Calculations on scandium sulfide (Sc3S4) [C2/m] with r²SCAN yield a unscreened plasma energy of free electrons of 3.21 eV, a least unscreened plasma energy over polarisations of 2.74 eV, a lowest plasmon of 1.46 eV, a width of clear window above plasmon of 1.26 eV, a sunlight absorbed by an opaque piece of 69 % and a daylight through a 10 nm film of 88 %.

With r²SCAN, we obtain for the Ti-Ga-Al compound TiGaAl [I41/amd] a unscreened plasma energy of free electrons of 3.48 eV, a least unscreened plasma energy over polarisations of 2.78 eV, a lowest plasmon of 16.18 eV, a sunlight absorbed by an opaque piece of 43 %, a daylight through a 10 nm film of 24 % and a width of hyperbolic range of 0.00 eV.

Calculations on Sr2Pd6BAs [R-3m] with r²SCAN yield a unscreened plasma energy of free electrons of 2.99 eV, a least unscreened plasma energy over polarisations of 2.64 eV, a lowest plasmon of 10.67 eV, a sunlight absorbed by an opaque piece of 46 %, a daylight through a 10 nm film of 34 % and a width of hyperbolic range of 0.00 eV.

With r²SCAN, we obtain for yttrium aluminum oxide (Y4Al2O) [I4/mmm] a unscreened plasma energy of free electrons of 1.62 eV, a least unscreened plasma energy over polarisations of 1.50 eV, a lowest plasmon of 12.34 eV, a plasmonic quality −ε1/ε2 at 633 nm of 0.22, a sunlight absorbed by an opaque piece of 47 % and a daylight through a 10 nm film of 35 %.

With r²SCAN, we obtain for copper germanium selenide [P31m] a unscreened plasma energy of free electrons of 1.85 eV, a least unscreened plasma energy over polarisations of 1.50 eV, a lowest plasmon of 16.76 eV, a sunlight absorbed by an opaque piece of 67 %, a daylight through a 10 nm film of 49 % and a width of hyperbolic range of 0.00 eV.

Calculations on the Li-Au compound Li3Au [Fm-3m] with r²SCAN yield a unscreened plasma energy of free electrons of 6.10 eV, a lowest plasmon of 4.02 eV, a width of clear window above plasmon of 0.00 eV, a plasmonic quality −ε1/ε2 at 633 nm of 4.1, a sunlight absorbed by an opaque piece of 14 % and a daylight through a 10 nm film of 52 %.

Calculations on the Ti-V-Au compound TiV2Au [P42/mmc] with r²SCAN yield a unscreened plasma energy of free electrons of 2.41 eV, a lowest plasmon of 13.57 eV, a plasmonic quality −ε1/ε2 at 633 nm of 0.04, a sunlight absorbed by an opaque piece of 39 %, a daylight through a 10 nm film of 18 % and a mean interband ε2 from 800 to 2500 nm of 53.

Calculations on the Zr-Ir-Pt-Zn compound ZrIrPtZn [I-4m2] with r²SCAN yield a unscreened plasma energy of free electrons of 5.51 eV, a least unscreened plasma energy over polarisations of 3.45 eV, a lowest plasmon of 14.81 eV, a sunlight absorbed by an opaque piece of 43 %, a daylight through a 10 nm film of 17 % and a width of hyperbolic range of 0.52 eV.

Calculations on V4GeC2As [P-6m2] with r²SCAN yield a unscreened plasma energy of free electrons of 3.91 eV, a least unscreened plasma energy over polarisations of 3.49 eV, a lowest plasmon of 22.24 eV, a plasmonic quality −ε1/ε2 at 633 nm of 0.09, a sunlight absorbed by an opaque piece of 43 % and a daylight through a 10 nm film of 28 %.

With r²SCAN, we obtain for ordered SrAu2Ga0.5Al1.5 [P-4m2] a unscreened plasma energy of free electrons of 4.97 eV, a least unscreened plasma energy over polarisations of 3.08 eV, a lowest plasmon of 8.67 eV, a plasmonic quality −ε1/ε2 at 633 nm of 0.76, a sunlight absorbed by an opaque piece of 28 % and a daylight through a 10 nm film of 27 %.

Calculations on barium gold silicide (Ba3Au4Si4) [C2/m] with r²SCAN yield a unscreened plasma energy of free electrons of 3.30 eV, a least unscreened plasma energy over polarisations of 2.85 eV, a lowest plasmon of 11.51 eV, a plasmonic quality −ε1/ε2 at 633 nm of 0.30, a sunlight absorbed by an opaque piece of 46 % and a daylight through a 10 nm film of 41 %.

With r²SCAN, we obtain for the Pd-Cu-Zn compound PdCuZn6 [R-3m] a unscreened plasma energy of free electrons of 8.87 eV, a least unscreened plasma energy over polarisations of 8.59 eV, a lowest plasmon of 12.78 eV, a plasmonic quality −ε1/ε2 at 633 nm of 0.23, a sunlight absorbed by an opaque piece of 25 % and a daylight through a 10 nm film of 23 %.

With r²SCAN, we obtain for the Mo-Rh-Pt compound MoRh4Pt3 [I4/mmm] a unscreened plasma energy of free electrons of 4.94 eV, a least unscreened plasma energy over polarisations of 3.92 eV, a plasmonic quality −ε1/ε2 at 633 nm of 0.70, a sunlight absorbed by an opaque piece of 23 %, a daylight through a 10 nm film of 11 % and a width of hyperbolic range of 0.00 eV.

With r²SCAN, we obtain for the V-Mo-Sn compound V6Mo5Sn [Immm] a unscreened plasma energy of free electrons of 3.47 eV, a least unscreened plasma energy over polarisations of 3.34 eV, a lowest plasmon of 22.31 eV, a plasmonic quality −ε1/ε2 at 633 nm of 0.06, a sunlight absorbed by an opaque piece of 36 % and a daylight through a 10 nm film of 15 %.

Calculations on the Zr-Ir-Pd compound Zr6IrPd [I4/mmm] with r²SCAN yield a unscreened plasma energy of free electrons of 3.65 eV, a least unscreened plasma energy over polarisations of 3.45 eV, a lowest plasmon of 15.83 eV, a plasmonic quality −ε1/ε2 at 633 nm of 0.39, a sunlight absorbed by an opaque piece of 36 % and a daylight through a 10 nm film of 22 %.

With r²SCAN, we obtain for the Nb-Ni-Sn compound NbNiSn [P63/mmc] a unscreened plasma energy of free electrons of 2.73 eV, a least unscreened plasma energy over polarisations of 2.40 eV, a lowest plasmon of 18.76 eV, a sunlight absorbed by an opaque piece of 47 %, a daylight through a 10 nm film of 26 % and a width of hyperbolic range of 0.00 eV.